{"compound": "BiGe2Y2", "space_group": "P4/mbm", "method": "r2SCAN meta-GGA", "Ge–Ge nearest-neighbor distance [Å]": 2.51, "Y–Ge nearest-neighbor distance [Å]": 3.03, "Ge–Bi nearest-neighbor distance [Å]": 3.09}
{"compound": "CuFeKSe2", "space_group": "I-4m2", "method": "r2SCAN meta-GGA", "Cu–Se nearest-neighbor distance [Å]": 2.48, "Fe–Se nearest-neighbor distance [Å]": 2.48, "K–Se nearest-neighbor distance [Å]": 3.47}
{"compound": "CoGe2In3Y3", "space_group": "P-62m", "method": "r2SCAN meta-GGA", "Co–In nearest-neighbor distance [Å]": 2.74, "In–Ge nearest-neighbor distance [Å]": 2.82, "Y–Co nearest-neighbor distance [Å]": 2.91}
{"compound": "CeCs2ScSe4", "space_group": "P-3m1", "method": "r2SCAN+rVV10", "Sc–Se nearest-neighbor distance [Å]": 2.80, "Ce–Se nearest-neighbor distance [Å]": 2.96, "Cs–Se nearest-neighbor distance [Å]": 3.55}
{"compound": "Br6Li2Ru", "space_group": "P-31m", "method": "r2SCAN+rVV10", "Ru–Br nearest-neighbor distance [Å]": 2.50, "Li–Br nearest-neighbor distance [Å]": 2.67}
{"compound": "BaMgNiH4", "space_group": "P213", "method": "r2SCAN meta-GGA", "Ni–H nearest-neighbor distance [Å]": 1.58, "Mg–H nearest-neighbor distance [Å]": 2.19, "Ba–H nearest-neighbor distance [Å]": 2.64}
{"compound": "Am3N4Y", "space_group": "Cmmm", "method": "r2SCAN meta-GGA", "Y–N nearest-neighbor distance [Å]": 2.47, "Am–N nearest-neighbor distance [Å]": 2.48}
{"compound": "FeI4Na", "space_group": "I-4", "method": "r2SCAN+U+rVV10", "Fe–I nearest-neighbor distance [Å]": 2.57, "Na–I nearest-neighbor distance [Å]": 3.05}
{"compound": "Ba2O8Pb3", "space_group": "C2/m", "method": "r2SCAN meta-GGA", "Pb–O nearest-neighbor distance [Å]": 2.16, "Ba–O nearest-neighbor distance [Å]": 2.60}
{"compound": "BMnNiO4", "space_group": "Pc", "method": "r2SCAN+U", "B–O nearest-neighbor distance [Å]": 1.34, "Mn–O nearest-neighbor distance [Å]": 1.86, "Ni–O nearest-neighbor distance [Å]": 1.97}
{"compound": "CdCsH5Rb2", "space_group": "I4/mcm", "method": "r2SCAN meta-GGA", "Cd–H nearest-neighbor distance [Å]": 1.84, "Rb–H nearest-neighbor distance [Å]": 2.95, "Cs–H nearest-neighbor distance [Å]": 3.08}
{"compound": "Pt8Y3Zn", "space_group": "R3m", "method": "r2SCAN meta-GGA", "Pt–Pt nearest-neighbor distance [Å]": 2.66, "Pt–Zn nearest-neighbor distance [Å]": 2.77, "Y–Pt nearest-neighbor distance [Å]": 2.98}
{"compound": "ordered Sr2In0.5Ga0.5", "space_group": "P-1", "method": "r2SCAN meta-GGA", "Ga–Ga nearest-neighbor distance [Å]": 2.56, "Sr–Ga nearest-neighbor distance [Å]": 3.33, "Sr–In nearest-neighbor distance [Å]": 3.45}
{"compound": "CsF6InMn", "space_group": "Imma", "method": "r2SCAN+U", "Mn–F nearest-neighbor distance [Å]": 2.05, "In–F nearest-neighbor distance [Å]": 2.06, "Cs–F nearest-neighbor distance [Å]": 3.05}
{"compound": "Sc2Se", "space_group": "Cmcm", "method": "r2SCAN meta-GGA", "Sc–Se nearest-neighbor distance [Å]": 2.67}
{"compound": "As4Ba3Pd", "space_group": "Immm", "method": "r2SCAN+rVV10", "As–As nearest-neighbor distance [Å]": 2.51, "Pd–As nearest-neighbor distance [Å]": 2.51, "Ba–As nearest-neighbor distance [Å]": 3.28}